Calculated properties

NaTl2Cu2F6 [No. 12] / r²SCAN / site-resolved magnetic moment (Cu) 0.40 Bohr magnetons
Sc2MgMo [Pmmm] / r²SCAN / principal EFG component Vzz at the Sc site 1.14 ×10²¹ V/m² / Sc-site field-gradient asymmetry parameter 0.37 / Sc NQCC (absolute value) 6.08 MHz / highest nuclear quadrupole resonance frequency of scandium 1.28 MHz / principal EFG component Vzz at the Mg site -0.69 ×10²¹ V/m² / Mg-site field-gradient asymmetry parameter 0.29